Computed values

r2SCAN meta-GGA predicts that Mg2AgAl [Pmmm] has a PDOS(E_F) of silver 4d orbitals per eV per atom of Ag of 0.034 and a PDOS(E_F) of aluminum 3p orbitals per eV per atom of Al of 0.45.
DFT (PBEsol) gives NaLi3Be2S4 [Cm] (at 4 GPa) a volume of 14.3 A^3/atom.
r2SCAN meta-GGA gives HoMnB4 [Pbam] a number of electrons in occupied 5d states per Ho atom of 2.1, a Ho 5d-band center vs. E_F (occupied states) of -4.27 eV, a number of electrons in occupied 3d states per Mn atom of 5.7, a Mn 3d-band center vs. E_F (occupied states) of -2.72 eV, a number of electrons in occupied 2p states per B atom of 2.5 and a B 2p-band center vs. E_F (occupied states) of -4.63 eV.
r2SCAN meta-GGA gives Hf2Au2In [P42/mnm] a Fermi-level DOS including spin-orbit effects of 0.38 per eV per atom.